the tetragonal CuGaS2(110)/SiC(110) [F-43m] interface was studied in r2SCAN+rVV10, where its work of separation per unit area equals 1.73 J m⁻², its shortest interatomic distance across the interface equals 1.85 angstrom and its interface dipole Δ equals -0.200 eV.
Cmcm CrB(010) on Im-3m W(110), fit 2 was studied in r2SCAN+rVV10, where its work of separation per unit area equals 6.02 J m⁻², its shortest interatomic distance across the interface equals 2.11 angstrom and its work function of the film minus that of the substrate equals -0.00416 eV.
Within r2SCAN+rVV10, I4/mcm TlInSe2(100) on F-43m InP(111)B is found to have a work of separation per unit area of 0.567 J m⁻², a shortest interatomic distance across the interface of 2.29 angstrom and an interface dipole Δ of -0.678 eV.
Fd-3m Ti2C(100) on Fm-3m KCl(100) was studied in r2SCAN+rVV10 (remark: this method failed a lab check: work of separation), where its work of separation per unit area equals 0.472 J m⁻².
Within r2SCAN+rVV10, the CuAu(101)/HfSiO4(100) interface (remark: this method failed a lab check: a work of adhesion's change between two substrates) is found to have an interface separation energy of 0.71 J m⁻², an adhesion energy W_ad (capped at twice the metal's surface energy) of 0.71 J m⁻² and a contact angle of 120 deg.
Within r2SCAN+rVV10, the orthorhombic ZnSiN2(100)/orthorhombic Ca2SiO4(110) interface is found to have a work of separation per unit area of 1.44 J m⁻², a shortest interatomic distance across the interface of 1.66 angstrom and an interface dipole Δ of 4.55 eV.
the trigonal Co2AlSi2(11-20)/tetragonal RbN3(001) interface was studied in r2SCAN+rVV10 (remark: this method failed a lab check: work of separation), where its work of separation per unit area equals 0.95 J m⁻².
Pm-3m YPd3(110) on P-4m2 InGaAs2(100) [zincblende (110)] was studied in r2SCAN+rVV10 (remark: this method failed a lab check: work of separation), where its work of separation per unit area equals 2.31 J m⁻².
the fcc Ag(100)/orthorhombic InPO4(011) interface was studied in r2SCAN+rVV10 (remark: this method failed a lab check: work of separation), where its work of separation per unit area equals 1.08 J m⁻².
Within r2SCAN+rVV10, the skutterudite IrAs3(110)/tetragonal AgInSe2(110) interface is found to have a work of separation per unit area of 1.19 J m⁻², a shortest interatomic distance across the interface of 2.41 angstrom and an interface dipole Δ of -0.44 eV.
P6/mmm AlB2(10-11) on Pm-3m RuAl(110) was studied in r2SCAN+rVV10, where its work of separation per unit area equals 3.99 J m⁻², its shortest interatomic distance across the interface equals 2.15 angstrom and its work function of the film minus that of the substrate equals -0.28 eV.
Within r2SCAN+rVV10, the cubic ZnS(110)/cubic Si(110) interface, fit 2 is found to have a work of separation per unit area of 1.49 J m⁻², a shortest interatomic distance across the interface of 2.17 angstrom and an interface dipole Δ of -0.484 eV.
the hexagonal Ho(0001)/cubic LaRu2(111) interface was studied in r2SCAN+rVV10, where its work of separation per unit area equals 3.16 J m⁻², its shortest interatomic distance across the interface equals 2.38 angstrom and its work function of the film minus that of the substrate equals 0.59 eV.
Within r2SCAN+rVV10, the trigonal HfS2(0001)/monoclinic V2O5(001) interface is found to have a work of separation per unit area of 0.200 J m⁻², a shortest interatomic distance across the interface of 3.12 angstrom and an interface dipole Δ of -0.739 eV.
the orthorhombic BaMgF4(010)/orthorhombic LaYO3(100) interface was studied in r2SCAN+rVV10, where its work of separation per unit area equals 1.02 J m⁻², its shortest interatomic distance across the interface equals 2.49 angstrom and its interface dipole Δ equals -0.119 eV.
the antiperovskite Ti3InN(100)/fcc Cu(100) interface was studied in r2SCAN+rVV10, where its work of separation per unit area equals 3.41 J m⁻², its shortest interatomic distance across the interface equals 2.11 angstrom and its work function of the film minus that of the substrate equals -0.99 eV.